Calculated properties

Crystal & Symmetry & System & Method & Remark & Result \\
\hline
AcPaMoO6 & Pc & - & DFT-r2SCAN & - & Vzz(Ac) -13.7 ×10²¹ V/m²; quadrupole asymmetry parameter for actinium 0.84; Vzz(Mo) 7.06 ×10²¹ V/m²; quadrupole asymmetry parameter for molybdenum 0.82; magnitude of CQ(Mo) 3.75 MHz; highest Mo NQR frequency 1.02 MHz \\
V12Pt3As & Pmmm & - & DFT-r2SCAN & - & number of electrons in occupied 3d states per V atom 4.0; centroid of the occupied V 3d PDOS (EF = 0) -1.86 eV; number of electrons in occupied 5d states per Pt atom 8.7; centroid of the occupied Pt 5d PDOS (EF = 0) -4.96 eV; number of electrons in occupied 4s states per As atom 1.5; centroid of the occupied As 4s PDOS (EF = 0) -12.77 eV \\
Y3MgIn3Te8 & R-3m & - & r2SCAN+rVV10 & - & atomic volume 32.4 A^3/atom \\
CuCoCrO4 & P4_122 & absolute temperature 300 K & r2SCAN+U & - & κL 7.3 W/m-K; monoisotopic lattice thermal conductivity 7.3 W/m-K; lattice thermal conductivity κL for 100 nm grains 4.3 W/m-K; lattice thermal diffusivity αL 2.3 mm²/s; CV 3.10 MJ/(m³ K); anharmonic phonon line width in % of frequency (heat-capacity-weighted average) 2.2 \\
NaBi3O4I2 & Amm2 & - & DFT-r2SCAN & - & electron effective mass m* 0.58 m0 \\
NpCuPO & P4/nmm & uniaxial strain ε = +0.8% along [001] & DFT-PBEsol & - & total magnetic moment per atom 0.76 μB per atom \\
BaBi2CoO2(PO4)2 & P21/c & - & r2SCAN+U & - & valence band effective density of states Nv at room temperature 3.5e+20 per cm³; separation of the two highest valence bands in the VBM spin channel 0.00 eV; ΔE to VB top of opposite spin 0.27 eV \\
HfTeSe & C2/m & biaxially strained by -1.5% in the (100) plane & rVV10 & - & lowest zone-center optical phonon frequency (negative if imaginary) 54.98 1/cm \\
MnGeO2 & P2_1 & - & r2SCAN+U+rVV10 & - & hole DOS effective mass 2.8 m0; valence band effective density of states Nv at room temperature 1.2e+20 per cm³; separation of the two highest valence bands in the VBM spin channel 0.00 eV \\
CdHg3Se2Te2 & R3m & (11-20) face, d_slab = 11.2 Å & DFT-HSE06 & - & surface electron affinity χ 4.40 eV \\
C10H8CuN10 & P2_1/c & - & r2SCAN+rVV10 & - & hole mass 15° off [10−1] 3.4 m0; hole mass 7° off [101] 8.1 m0; hole effective mass along [010] 33 m0 \\
Ca3Au7Sn3 & P63/m & - & DFT-r2SCAN & - & number of electrons in occupied 5d states per Au atom 9.8; centroid of the occupied Au 5d PDOS (EF = 0) -4.56 eV; number of electrons in occupied 5s states per Sn atom 1.7; centroid of the occupied Sn 5s PDOS (EF = 0) -7.32 eV; number of electrons in occupied 5p states per Sn atom 3.3; centroid of the occupied Sn 5p PDOS (EF = 0) -2.98 eV \\
ZrSb & Cmcm & - & vdW-DF3-opt2 & - & atomic volume 23.4 A^3/atom \\
amorphous Ta0.9Hf0.1O2.45 on GaN & - & - & dielectric-dependent PBE0 & a learned potential made the glass & theoretical insulator bandgap Eg 5.625 eV \\
Ti3NiIr2InAl2 & Amm2 & - & DFT-r2SCAN & - & bulk elastic modulus 176 GPa \\
K2NaCeF8 & I-4m2 & - & DFT-r2SCAN & - & atomic volume 16.2 A^3/atom \\